crystal; space group; theory; remark; result
Se3Ta2; C2/m; r2SCAN+rVV10; -; single-crystal elastic constant C46 2.8 GPa
C18H18N4O8S2Zn; P-1; r2SCAN+rVV10; -; "single-crystal elastic constant C44 6.5 GPa; single-crystal elastic constant C55 16.0 GPa; single-crystal elastic constant C66 4.6 GPa; single-crystal elastic constant C14 2.4 GPa; single-crystal elastic constant C15 0.0 GPa; single-crystal elastic constant C16 3.9 GPa"
titanium niobium oxide; P1; r2SCAN meta-GGA; -; "single-crystal elastic constant C24 1.8 GPa; single-crystal elastic constant C25 -0.1 GPa; single-crystal elastic constant C26 -0.5 GPa; single-crystal elastic constant C34 9.7 GPa; single-crystal elastic constant C35 -0.1 GPa; single-crystal elastic constant C36 0.1 GPa"
Sc2FeNiGa4; Amm2; r2SCAN meta-GGA; -; "single-crystal elastic constant C44 39.2 GPa; single-crystal elastic constant C55 75.6 GPa; single-crystal elastic constant C66 87.7 GPa"
MgNb4O10; P1; r2SCAN meta-GGA; -; "single-crystal elastic constant C44 75.4 GPa; single-crystal elastic constant C55 78.9 GPa; single-crystal elastic constant C66 102 GPa; single-crystal elastic constant C14 17.9 GPa; single-crystal elastic constant C15 -4.9 GPa; single-crystal elastic constant C16 -0.9 GPa"
O8ScSe2V; P21/c; r2SCAN meta-GGA; -; single-crystal elastic constant C46 7.5 GPa
Ge4IrPd3Y2; P4mm; r2SCAN meta-GGA; -; "single-crystal elastic constant C11 185 GPa; single-crystal elastic constant C12 92.4 GPa; single-crystal elastic constant C13 124 GPa; single-crystal elastic constant C33 188 GPa; single-crystal elastic constant C44 44.7 GPa; single-crystal elastic constant C66 22.7 GPa"
AsLa6Sb2Te3; C2/m; r2SCAN+rVV10; -; "single-crystal elastic constant C11 139 GPa; single-crystal elastic constant C12 18.6 GPa; single-crystal elastic constant C13 23.4 GPa; single-crystal elastic constant C22 104 GPa; single-crystal elastic constant C23 60.9 GPa; single-crystal elastic constant C33 96.8 GPa"
H8Li3N4Na; I-4; r2SCAN meta-GGA; -; single-crystal elastic constant C16 -1.3 GPa
Ge2Mn3Sc; P63/mmc; r2SCAN meta-GGA; -; "single-crystal elastic constant C11 143 GPa; single-crystal elastic constant C12 100 GPa; single-crystal elastic constant C13 43.3 GPa; single-crystal elastic constant C33 130 GPa; single-crystal elastic constant C44 32.3 GPa"
Co3Ga4Mg2; Fmmm; r2SCAN meta-GGA; elastically unstable; "single-crystal elastic constant C11 158 GPa; single-crystal elastic constant C12 79.0 GPa; single-crystal elastic constant C13 34.1 GPa; single-crystal elastic constant C22 195 GPa; single-crystal elastic constant C23 54.0 GPa; single-crystal elastic constant C33 226 GPa"
SrP15; P-1; r2SCAN+rVV10; -; "single-crystal elastic constant C11 55.3 GPa; single-crystal elastic constant C12 32.4 GPa; single-crystal elastic constant C13 16.2 GPa; single-crystal elastic constant C22 128 GPa; single-crystal elastic constant C23 13.7 GPa; single-crystal elastic constant C33 39.2 GPa"
AlN7O2Si5Sr; P1; r2SCAN meta-GGA; -; "single-crystal elastic constant C24 -0.1 GPa; single-crystal elastic constant C25 -3.7 GPa; single-crystal elastic constant C26 -9.2 GPa; single-crystal elastic constant C34 24.9 GPa; single-crystal elastic constant C35 -11.3 GPa; single-crystal elastic constant C36 0.3 GPa"
GaNiPt3; Cmcm; r2SCAN meta-GGA; -; "single-crystal elastic constant C11 301 GPa; single-crystal elastic constant C12 191 GPa; single-crystal elastic constant C13 195 GPa; single-crystal elastic constant C22 283 GPa; single-crystal elastic constant C23 195 GPa; single-crystal elastic constant C33 303 GPa"
Sr2NiCu; P63/mmc; r2SCAN+rVV10; -; "single-crystal elastic constant C11 64.4 GPa; single-crystal elastic constant C12 26.4 GPa; single-crystal elastic constant C13 11.1 GPa; single-crystal elastic constant C33 37.8 GPa; single-crystal elastic constant C44 5.3 GPa"
NbRh7; Fm-3m; r2SCAN meta-GGA; -; "single-crystal elastic constant C11 423 GPa; single-crystal elastic constant C12 201 GPa; single-crystal elastic constant C44 191 GPa"
ZnFeF5; P-1; r2SCAN+U; -; "single-crystal elastic constant C11 109 GPa; single-crystal elastic constant C12 57.7 GPa; single-crystal elastic constant C13 45.2 GPa; single-crystal elastic constant C22 81.5 GPa; single-crystal elastic constant C23 45.9 GPa; single-crystal elastic constant C33 128 GPa"
Y4CoCr3O12; P-1; r2SCAN+U; -; "single-crystal elastic constant C44 124 GPa; single-crystal elastic constant C55 94.4 GPa; single-crystal elastic constant C66 119 GPa; single-crystal elastic constant C14 2.3 GPa; single-crystal elastic constant C15 -1.6 GPa; single-crystal elastic constant C16 -1.3 GPa"
BF5Mg; C2/c; r2SCAN meta-GGA; -; single-crystal elastic constant C46 -2.0 GPa
Sr4PbTe5; I4/mmm; r2SCAN+rVV10; -; "single-crystal elastic constant C11 68.2 GPa; single-crystal elastic constant C12 36.1 GPa; single-crystal elastic constant C13 10.1 GPa; single-crystal elastic constant C33 93.0 GPa; single-crystal elastic constant C44 14.7 GPa; single-crystal elastic constant C66 42.4 GPa"
Ag4AlZn7; Cm; r2SCAN meta-GGA; -; single-crystal elastic constant C46 8.5 GPa
InNb2Ru3; P4/mmm; r2SCAN meta-GGA; -; "single-crystal elastic constant C11 293 GPa; single-crystal elastic constant C12 211 GPa; single-crystal elastic constant C13 152 GPa; single-crystal elastic constant C33 322 GPa; single-crystal elastic constant C44 85.3 GPa; single-crystal elastic constant C66 100 GPa"
Hf3OZr6; Cmc21; r2SCAN meta-GGA; -; "single-crystal elastic constant C11 196 GPa; single-crystal elastic constant C12 76.2 GPa; single-crystal elastic constant C13 67.7 GPa; single-crystal elastic constant C22 197 GPa; single-crystal elastic constant C23 66.7 GPa; single-crystal elastic constant C33 208 GPa"
Ag2BaS2; I41/amd; r2SCAN+rVV10; -; "single-crystal elastic constant C11 71.2 GPa; single-crystal elastic constant C12 11.2 GPa; single-crystal elastic constant C13 28.2 GPa; single-crystal elastic constant C33 114 GPa; single-crystal elastic constant C44 7.9 GPa; single-crystal elastic constant C66 8.0 GPa"